DFT results

La2MnGaO6 (space group P21/c) by r2SCAN+U → mean on-site interatomic force constant (IFC) for La 180 N/m, mean on-site interatomic force constant (IFC) for Mn 326 N/m, mean on-site interatomic force constant (IFC) for Ga 265 N/m, mean on-site interatomic force constant (IFC) for O 164 N/m
Ba₂Sr₂As₂O (space group I4/mmm) by r2SCAN+rVV10 → mean on-site interatomic force constant (IFC) for Ba 53 N/m, mean on-site interatomic force constant (IFC) for Sr 97 N/m, mean on-site interatomic force constant (IFC) for As 60 N/m, mean on-site interatomic force constant (IFC) for O 97 N/m